Calculated properties

crystal & symmetry & case & method & remark & result \\
\hline
Zn4Au3PdLa2 & P-4m2 & - & r²SCAN & - & ωp 4.22 eV; root-mean-square Fermi velocity 4.70 ×10⁵ m/s; electrical resistivity times electron MFP 14.0 ×10⁻¹⁶ Ω m²; minimum plasma frequency 3.11 eV; ωp,max 4.68 eV; resistivity × MFP along the best axis 11.1 ×10⁻¹⁶ Ω m² \\
Ta4PtC2 & Cmcm & - & r²SCAN & - & absorption cross section per particle volume (C_abs/V) for a small sphere immersed in water, 400 to 700 nm 15 μm²/μm³; absorption cross section per particle volume (C_abs/V) for a small sphere immersed in water, 700 to 1350 nm 4.1 μm²/μm³ \\
MoCrB2 & Amm2 & - & r²SCAN & - & V/N 9.3 A^3/atom \\
Ag2S & Cmcm & - & r2SCAN + spin-orbit coupling & - & intrinsic a-axis conductivity normalised by the relaxation time τ at 900 K 0.0021 ×10¹⁸ per Ω m s; b-axis electrical conductivity per relaxation time σ/τ of the undoped material at 900 K 0.0016 ×10¹⁸ per Ω m s; undoped electrical conductivity over relaxation time along the c axis at 900 K 0.00089 ×10¹⁸ per Ω m s \\
Mn8La18GeSb36 & C2 & - & r²SCAN & - & shear modulus 31 GPa; tensile modulus 79 GPa \\
Ga2MgTeSe3 & P1 & - & r2SCAN+rVV10 and r2SCAN & - & Fröhlich coupling constant α for electrons 0.470; binding energy of the electron polaron 15 meV; conduction-band polaron mass 0.23 m0; αh 0.997; E_bind of the hole polaron 31 meV; ⟨ħω_LO⟩ 31 meV \\
In2SbBi & P-4m2 & - & r²SCAN & - & a 4.707 Å; lattice parameter c 6.656 Å \\
NiZnCuF6 & P42nm & - & r2SCAN+U & - & Vzz(Cu) 30.8 ×10²¹ V/m²; EFG asymmetry parameter η at the Cu site 0.21; unsigned quadrupole coupling constant (QCC) of Cu 164 MHz; highest NQR transition frequency for Cu 82.6 MHz; Vzz(Zn) -3.26 ×10²¹ V/m²; EFG asymmetry parameter η at the Zn site 0.85 \\
AuMo2Ti3 & P4/mmm & - & r²SCAN & - & Vzz(Mo) 5.17 ×10²¹ V/m²; EFG asymmetry parameter η at the Mo site 0.00; unsigned quadrupole coupling constant (QCC) of Mo 2.75 MHz; highest NQR transition frequency for Mo 0.825 MHz \\
amorphous Hf47Zr40Ti13 oxide & - & - & r²SCAN & a learned potential made the glass & low-frequency dielectric constant 23.253 \\
orthorhombic ZnGeN2 & Pna21 & N antisite on the Ge site & r2SCAN with HSE06 band edges & - & luminescence band width at 300 K for capture of a hole by the defect with charge 0 0.41 eV \\
WScN3 & P21/m & interstitial H, growth conditions most conducive to defect formation & r2SCAN with HSE06 band edges & further charges may be stable & defect formation energy at mid-gap 0.12 eV \\
chalcopyrite InAgS2 & I-42d & hole-type charge carriers & HSE06 + spin-orbit coupling & - & S (900 K, doping 1e+18 cm⁻³) 727 uV/K; S (900 K, doping 1e+19 cm⁻³) 529 uV/K; S (900 K, doping 1e+20 cm⁻³) 336 uV/K; S (900 K, doping 1e+21 cm⁻³) 164 uV/K \\
Zn17Y2 & R-3m & - & r²SCAN & - & theoretical energy gap 0.00 eV \\
Ag2Fe2Y5 & Cmce & - & r²SCAN & - & net magnetic moment μ 0.00 μB per atom \\
CuSiO3·H2O dioptase & - & - & r²SCAN & - & compression modulus 100 GPa \\
FeCrZr & Amm2 & - & r²SCAN & - & formation enthalpy 0.02 eV/atom \\
ZnSnB2O6 & R-3 & - & r²SCAN & - & shear modulus 77.5 GPa; tensile modulus 202 GPa; Poisson's ratio 0.30; D_calc 5.20 g cm⁻³; bulk modulus 163 GPa; universal elastic anisotropy (AU) 0.95 \\
PuNiNa2O6 & P21/c & - & r2SCAN+U & - & avg. Bader charge (Na) 0.89 e; avg. Bader charge (Ni) 1.51 e; avg. Bader charge (Pu) 2.72 e; avg. Bader charge (O) -1.00 e \\
VNbP & Pnma & Ga at infinite dilution & r²SCAN & it replaces P & solution energy E_sol at solute saturation -0.21 eV; misfit volume ΔV 4.2 Å³ per solute atom \\
RhTeCl & C2/m & hole-type charge carriers & r2SCAN + spin-orbit coupling & The undoped crystal's own electrons and holes change the coefficient by 10 μV/K or more up to 10¹⁸ per cm³ at 600 K and up to 10¹⁹ at 900 K, and the second set's often at heavier doping and lower temperature too. Those values, of which some even have their sign reversed, hang on the gap, and on giving electrons and holes the same relaxation time. r2SCAN usually makes a gap too narrow. HSE06 gives these bands a gap of 1.63 eV & S (300 K, doping 1e+18 cm⁻³) 623 uV/K; S (300 K, doping 1e+19 cm⁻³) 426 uV/K; S (300 K, doping 1e+20 cm⁻³) 235 uV/K; S (300 K, doping 1e+21 cm⁻³) 88 uV/K \\
CuY4O7 & C2/m & - & r²SCAN & without LO-TO splitting & ω_max(Γ) 606 cm^-1 \\
B2NP & R3m & under biaxial strain of +4.5% in the (10-10) plane, other dimensions fixed & HSE & - & theoretical energy gap 0.85 eV \\
ilmenite-type MnNaCl3 & - & - & r2SCAN+U shifted to the HSE06 gap & - & long-wavelength index of refraction 1.70; high-frequency relative permittivity 2.89; real refractive index (589 nm) 1.72; double refraction at long wavelengths 0.010; Δn(589 nm) 0.011; Abbe no. 44 \\